| Compound | Space group | Functional | Result |
|---|---|---|---|
| In<sub>2</sub>Ti<sub>5</sub>Si<sub>2</sub> | Cmce, #64 | r²SCAN | cell volume (Z = 4) 629.3 Å³ |
| NaLi2ScP2 | P-3m1 | r²SCAN | unit cell volume 100.5 Å³; number of atoms in the cell 6 |
| SnPd<sub>2</sub>Dy | Fm-3m, #225 | r²SCAN | unit cell volume (Z = 4) 306.4 Å³; volume per atom 19.15 Å³ |
| SnTlAlHgBr<sub>4</sub> | Cm, #8 | r²SCAN | cell volume 519.2 Å³; number of atoms in the cell 16 |